At the r2SCAN+rVV10 with HSE06 band edges level, a tellurium-on-antimony antisite in rhombohedral BiSb3Te6 (R-3m, #166) (remark: further charges may be stable) shows a ZPL for capture of a valence-band hole (initial charge state -1) of 0.36 eV, a relaxation energy E_rel (hole capture, initial charge -1) of 0.11 eV, a mean phonon energy Eph for capture of a hole by the -1 charge state of 11 meV, a Huang–Rhys factor S (lower bound, hole capture, q = -1) of 10.5, a classical hole capture barrier (q = -1) of 0.13 eV and a luminescence band maximum for radiative capture of a hole by the defect with charge -1 of 0.25 eV.
According to r2SCAN meta-GGA, Ti3SiC2 on ZnSe(001) has an interface energy of -1.18 J/m^2.
At the r2SCAN meta-GGA level, Sc4SbTe3 (P63/mmc) shows a calculated Eg of 0.00 eV.
At the r2SCAN meta-GGA level, cubic ScRhZnGa intermetallic (F-43m, #216) shows an orbital-resolved DOS at EF for Sc 3d (eV⁻¹ per Sc atom) of 0.50, an orbital-resolved DOS at EF for Rh 4d (eV⁻¹ per Rh atom) of 0.43, an orbital-resolved DOS at EF for Zn 3d (eV⁻¹ per Zn atom) of 0.009, an orbital-resolved DOS at EF for Ga 4s (eV⁻¹ per Ga atom) of 0.034 and an orbital-resolved DOS at EF for Ga 4p (eV⁻¹ per Ga atom) of 0.21.
At the r2SCAN meta-GGA level, monoclinic calcium aluminum germanide Ca3Al2Ge4 (C2/m, #12) shows a volume-specific absorption cross-section σ_abs/V of a small sphere in H₂O (400–700 nm) of 9.1 μm²/μm³ and a volume-specific absorption cross-section σ_abs/V of a small sphere in H₂O (700–1350 nm) of 1.6 μm²/μm³.
At the r2SCAN+rVV10 level, Na2TlYBr6 (R3) shows an E_form of -1.75 eV/atom.
According to r2SCAN with HSE06 band edges, interstitial Se in YAgSe2 (P212121) (remark: further charges may be stable) has an unpaired-spin count for q = 0 of 0.00, an unpaired-spin count for q = -1 of 1 and an unpaired-spin count for q = -2 of 0.00.
According to r2SCAN meta-GGA, the (101) surface of BaMg9Pt2 (I41/amd) has an adsorption energy of the undissociated H2S molecule with the r²SCAN meta-GGA of -0.35 eV.
According to r2SCAN meta-GGA, cubic cesium rubidium gold fluoride Cs2RbAuF6 (Fm-3m, #225) has a magnitude of ms(Au) with SOC of 1.00 μB.
According to r2SCAN meta-GGA, BaZnF6 (R-3m) (remark: has imaginary modes) has a frequency of the most unstable phonon mode of -45 cm-1.
According to r2SCAN meta-GGA, tetragonal lithium beryllium arsenide LiBeAs (P4/nmm, #129) has a modulus of elasticity in shear of 38 GPa and an E-modulus of 92 GPa.
According to r2SCAN meta-GGA, monazite-type VLaO4 (at 600 K) has a median phonon mean free path for heat conduction of 4.5 nm, a thermal-conductivity-weighted median phonon group velocity of 2.2 km s⁻¹ and a κ-weighted median phonon relaxation time of 1.7 ps.